We ran DFT (r2SCAN) on Ir5MgZr4 (space group P4/mmm) and found that its bulk elastic modulus is 186 GPa.
When Zr4GeN2S (space group P-6m2) is calculated with DFT (r2SCAN), the bulk elastic modulus is 173 GPa.
We ran DFT (r2SCAN) on Al2LaNdO6 (space group R32) and found that its bulk elastic modulus is 205 GPa.
We ran hybrid DFT (HSE06) on Ge2MgSrZn2 (space group P-3m1) and found that its bulk elastic modulus is 53 GPa.